{"compound": "Mg₂CuScS₄", "space_group": "Pmm2, #25", "method": "HSE06", "unit cell volume (Z = 1) [Å³]": 177.2, "volume per atom [Å³]": 22.15}
{"compound": "Pb₂ZrSnO₆", "space_group": "P4mm, #99", "method": "LDA", "cell volume (Z = 1) [Å³]": 136.1, "volume per atom [Å³]": 13.61}
{"compound": "Ti₃Cu₂", "space_group": "I4/mmm, #139", "method": "BLYP", "cell volume V (10 atoms) [Å³]": 155.8, "volume per atom [Å³]": 15.58}
{"compound": "Sr2HfSnO6", "space_group": "P4/m", "method": "PBEsol", "unit cell volume [Å³]": 133.9, "number of atoms in the cell": 10}
{"compound": "NaSb", "space_group": "F-43m, #216", "method": "PET-OMat-S (machine-learned potential)", "unit cell volume [Å³]": 373.6, "number of formula units Z": 4, "volume per atom [Å³]": 46.70}
{"compound": "SrAu6Ga4", "space_group": "P-6m2", "method": "r2SCAN", "unit cell volume [Å³]": 207.7, "number of atoms in the cell": 11, "volume per atom [Å³]": 18.88}
{"compound": "HfMoN2F2", "space_group": "P-4m2", "method": "TPSS", "volume of the conventional unit cell [Å³]": 66.27, "number of atoms in the cell": 6}
{"compound": "AgAlTe₂", "space_group": "P2₁/c, #14", "method": "HSE06", "unit cell volume [Å³]": 486.4, "number of atoms in the cell": 16}
{"compound": "TaZrCN", "space_group": "R3m, #160", "method": "PBEsol", "unit cell volume (hexagonal axes) [Å³]": 137.4, "number of atoms in the cell": 12}
{"compound": "zincochromite (ZnCr₂O₄)", "method": "r2SCAN", "remark": "not the ground state", "unit-cell volume [Å³]": 578.9, "number of formula units Z": 8}
{"compound": "ReRh", "space_group": "Pnma, #62", "method": "r2SCAN", "unit-cell volume [Å³]": 224.5, "number of atoms in the cell": 16}
{"compound": "B20 RuGe", "space_group": "P2₁3, #198", "method": "RPBE", "conventional cell volume [Å³]": 119.1, "number of formula units Z": 4}
{"compound": "BaAc2O4", "space_group": "I-42d", "method": "PBE", "unit cell volume (28 atoms) [Å³]": 503.4}
{"compound": "Pt₂IrO₆", "space_group": "P4₂/mnm, #136", "method": "r2SCAN", "unit-cell volume (Z = 2) [Å³]": 195.1, "volume per atom [Å³]": 10.84}
{"compound": "PdCrTaO₆", "space_group": "P4₂nm, #102", "method": "r2SCAN+U", "unit cell volume (Z = 2) [Å³]": 194.2, "volume per atom [Å³]": 10.79}
{"compound": "(HClO)(Cl2)", "space_group": "P21", "method": "r2SCAN+D4", "cell volume (Z = 2) [Å³]": 227.1, "volume per atom [Å³]": 22.71}
{"compound": "cubic GeTe", "space_group": "Fm-3m, #225", "method": "LDA", "unit cell volume [Å³]": 200.2, "number of formula units Z": 4}
{"compound": "KZnAs", "space_group": "P-6m2, #187", "method": "rSCAN", "cell volume (3 atoms) [Å³]": 78.66, "volume per atom [Å³]": 26.22}
{"compound": "Pd₃Bi₂S₂", "space_group": "R-3m, #166", "method": "PBEsol", "volume of the unit cell (hexagonal axes, 21 atoms) [Å³]": 424.6}
{"compound": "L10 NiFe", "space_group": "P4/mmm", "method": "r2SCAN+rVV10", "volume of the unit cell [Å³]": 22.10, "number of atoms in the cell": 2}
{"compound": "chalcopyrite AgGaS₂", "method": "r2SCAN", "volume of the unit cell (Z = 4) [Å³]": 344.0}
{"compound": "YbFe₂Ge₂", "space_group": "I4/mmm, #139", "method": "r2SCAN", "unit cell volume (Z = 2) [Å³]": 165.6}
{"compound": "TlCdSb", "space_group": "Pnma", "method": "r2SCAN+SOC", "unit cell volume (Z = 4) [Å³]": 350.2}
{"compound": "Be₄Se₃S", "space_group": "P-43m, #215", "method": "HSE06", "cell volume [Å³]": 130.6, "number of formula units Z": 1}